## CuAl₂ (101) [I4/mcm]/NiSi (111) [Pnma] interface
r²SCAN+rVV10 results
work of separation: 3.11 J/m²
shortest distance across: 2.27 Å
contact potential: 0.22 eV

## Ti₅Se₄ (100) [I4/m]/GaSb (110) [F4̄3m] interface
r²SCAN+rVV10 results
remark: this method failed a lab check: work of separation
work of separation: 0.47 J/m²

## MoO₂ (101̄) [P2₁/c]/Y₃Ge₄ (001) [Cmcm] interface
r²SCAN+rVV10 results
work of separation: 2.21 J/m²
shortest distance across: 1.98 Å
contact potential: 1.82 eV

## Si (110) [Fd3̄m]/Al₂O₃ (100) [C2/m] interface
r²SCAN+rVV10 results
work of separation: 0.35 J/m²
shortest distance across: 1.78 Å
interface dipole: 1.26 eV

## SrCaSn (100) [Pnma]/AlF₃ (011̄2) [R3̄c] interface
r²SCAN+rVV10 results
work of separation: 0.60 J/m²
shortest distance across: 2.29 Å
interface dipole: -1.36 eV

## Ca₃AsN (100) [Pnma]/Ge (110) [Fd3̄m] interface
r²SCAN+rVV10 results
work of separation: 1.41 J/m²
shortest distance across: 1.86 Å
interface dipole: -2.54 eV

## LaSn₃ (100) [Pm3̄m]/CdSe (101̄0) [P6₃mc] interface
r²SCAN+rVV10 results
remark: this method failed a lab check: work of separation
work of separation: 1.01 J/m²

## Cs (100) [Im3̄m]/Pt (100) [Fm3̄m] interface
r²SCAN+rVV10 results
work of separation: 1.78 J/m²
shortest distance across: 3.05 Å
contact potential: -3.79 eV

## NbAu₂ (101̄0) [P6/mmm]/PdCoO₂ (011̄2) [R3̄m] interface
r²SCAN+rVV10 results
work of separation: 3.77 J/m²
shortest distance across: 1.93 Å
contact potential: -1.07 eV

## bilayer WFeCl5
r²SCAN+rVV10 results
work of separation: 0.216 J/m²
shear stiffness: 11.1 GPa/nm
gap between the layers' outermost nuclei: 2.63 Å

## two-layer W₂FeCl₁₀ slab
r²SCAN+rVV10 results
work of separation: 0.220 J/m²
shear stiffness: 10.5 GPa/nm
gap between the layers' outermost nuclei: 2.56 Å

## Ag₂SiO₃ (001) [P2₁2₁2₁]/AgYTe₂ (100) [P4̄2₁m] interface
r²SCAN+rVV10 results
work of separation: 1.95 J/m²
shortest distance across: 2.11 Å
interface dipole: 0.00 eV

## C (0001) [P6₃/mmc]/Ca₃GeO (110) [Imma] interface
r²SCAN+rVV10 results
remark: this method failed a lab check: work of separation
work of separation: 0.53 J/m²

## CuPN₂ (101) [I4̄2d]/GeO₂ (100) [P4₂/mnm] interface
r²SCAN+rVV10 results
work of separation: 1.16 J/m²
shortest distance across: 1.87 Å
interface dipole: -1.37 eV

## ScPtSb (100) [F4̄3m]/BaTiO₃ (100) [P4mm] interface
r²SCAN+rVV10 results
work of separation: 1.44 J/m²
shortest distance across: 2.05 Å
interface dipole: 0.03 eV

## PtP₂ (110) [Pa3̄]/SnO₂ (100) [P4₂/mnm] interface
r²SCAN+rVV10 results
work of separation: 1.60 J/m²
shortest distance across: 1.57 Å
interface dipole: -1.28 eV